Ca4Se3S (space group P4/mmm), at 600 K by r2SCAN+rVV10 → frequency at 50% cumulative lattice thermal conductivity for 100 nm grains 95 cm-1, frequency at 90% cumulative lattice thermal conductivity for 100 nm grains 143 cm-1
magnesium phosphide (MgP4) (space group P21/c), at T = 300 K by DFT (r2SCAN) → frequency at 50% cumulative lattice thermal conductivity for 100 nm grains 95 cm-1, frequency at 90% cumulative lattice thermal conductivity for 100 nm grains 235 cm-1
BaMg2Se3 (space group Immm), at 300 K by r2SCAN+rVV10 → frequency at 50% cumulative lattice thermal conductivity for 100 nm grains 77 cm-1, frequency at 90% cumulative lattice thermal conductivity for 100 nm grains 201 cm-1
LuTa3O9 (space group Pnma), at 600 K by DFT (r2SCAN) → frequency at 50% cumulative lattice thermal conductivity for 100 nm grains 68 cm-1, frequency at 90% cumulative lattice thermal conductivity for 100 nm grains 337 cm-1
magnesium iron oxide (Mg3Fe2O7) (space group Cmc21), at T = 300 K by r2SCAN+U → frequency at 50% cumulative lattice thermal conductivity for 100 nm grains 87 cm-1, frequency at 90% cumulative lattice thermal conductivity for 100 nm grains 324 cm-1
SrMgAsF (space group P4/nmm), at 600 K by DFT (r2SCAN) → frequency at 50% cumulative lattice thermal conductivity for 100 nm grains 84 cm-1, frequency at 90% cumulative lattice thermal conductivity for 100 nm grains 260 cm-1
Ba3Sr3As4P2 (space group P-62m), at T = 300 K by r2SCAN+rVV10 → frequency at 50% cumulative lattice thermal conductivity for 100 nm grains 59 cm-1, frequency at 90% cumulative lattice thermal conductivity for 100 nm grains 108 cm-1
CuCr(PO4)2 (space group P21/m), at T = 600 K by r2SCAN+U → frequency at 50% cumulative lattice thermal conductivity for 100 nm grains 88 cm-1, frequency at 90% cumulative lattice thermal conductivity for 100 nm grains 205 cm-1
AgRu2(P2O7)2 (space group P-1), at T = 300 K by DFT (r2SCAN) → frequency at 90% cumulative lattice thermal conductivity for 100 nm grains 301 cm-1
NiAs-type AlAs (space group P63/mmc), at 300 K by DFT (r2SCAN) → frequency at 50% cumulative lattice thermal conductivity for 100 nm grains 111 cm-1, frequency at 90% cumulative lattice thermal conductivity for 100 nm grains 227 cm-1
Yb(OH)2Cl (space group P21/m), at 300 K by r2SCAN+rVV10 → frequency at 50% cumulative lattice thermal conductivity for 100 nm grains 73 cm-1, frequency at 90% cumulative lattice thermal conductivity for 100 nm grains 167 cm-1
LaMoN3 (space group R3c), at 600 K by DFT (r2SCAN) → frequency at 50% cumulative lattice thermal conductivity for 100 nm grains 79 cm-1, frequency at 90% cumulative lattice thermal conductivity for 100 nm grains 399 cm-1
nickel germanide (Ni5Ge3) (space group C2/c), at T = 300 K by DFT (r2SCAN) → frequency at 50% cumulative lattice thermal conductivity for 100 nm grains 69 cm-1, frequency at 90% cumulative lattice thermal conductivity for 100 nm grains 202 cm-1
alpha-GdB3O6, at T = 300 K by DFT (r2SCAN) → frequency at 50% cumulative lattice thermal conductivity for 100 nm grains 125 cm-1, frequency at 90% cumulative lattice thermal conductivity for 100 nm grains 669 cm-1
manganese tin oxide (MnSnO4) (space group I-4m2), at T = 600 K by r2SCAN+U → frequency at 50% cumulative lattice thermal conductivity for 100 nm grains 100 cm-1, frequency at 90% cumulative lattice thermal conductivity for 100 nm grains 274 cm-1
strontium manganese titanium oxide (Sr2MnTiO6) (space group P4/mmm), at T = 600 K by r2SCAN+U → frequency at 50% cumulative lattice thermal conductivity for 100 nm grains 179 cm-1, frequency at 90% cumulative lattice thermal conductivity for 100 nm grains 388 cm-1